tetragonal CuCd2GaSe4 [I-42m]
functional: r2SCAN + spin-orbit coupling
valence split off energy: 0.15 eV
valence spin splitting: 10 meV
valence spin splitting coefficient α: 0.20 eV Å
conduction spin splitting: 0.00 meV
conduction spin splitting coefficient α: 0.07 eV Å

cubic Tl3PaF8 [Pm-3m]
functional: r2SCAN + spin-orbit coupling
valence split off energy: 0.010 eV
valence spin splitting: 0.00 meV
valence spin splitting coefficient α: 0.00 eV Å
conduction spin splitting: 0.00 meV
conduction spin splitting coefficient α: 0.00 eV Å

cubic ScNiAs [F-43m]
functional: r2SCAN + spin-orbit coupling
valence split off energy: 0.084 eV
valence spin splitting: 0.00 meV
conduction spin splitting: 0.00 meV
conduction spin splitting coefficient α: 0.06 eV Å

RbNaCdTe2 [I-4m2]
functional: r2SCAN + spin-orbit coupling
valence split off energy: 0.74 eV
valence spin splitting: 7 meV
valence spin splitting coefficient α: 0.14 eV Å
conduction spin splitting: 0.00 meV
conduction spin splitting coefficient α: 0.24 eV Å

orthorhombic Sr2CdAs2 [Cmc2_1]
functional: r2SCAN + spin-orbit coupling
valence split off energy: 0.22 eV
valence spin splitting: 0.00 meV
valence spin splitting coefficient α: 0.11 eV Å
conduction spin splitting: 0.00 meV
conduction spin splitting coefficient α: 0.06 eV Å

cubic Ag3VS4 [P-43m]
functional: r2SCAN + spin-orbit coupling
valence split off energy: 0.073 eV
valence spin splitting: 0.00 meV
conduction spin splitting: 0.00 meV

tetragonal Cd3ZnTe4 [I-42m]
functional: r2SCAN + spin-orbit coupling
valence split off energy: 0.84 eV
valence spin splitting: 0.00 meV
conduction spin splitting: 0.00 meV

Mg3HgTe4 [P-43m]
functional: r2SCAN + spin-orbit coupling
valence split off energy: 0.80 eV
valence spin splitting: 0.00 meV
conduction spin splitting: 0.00 meV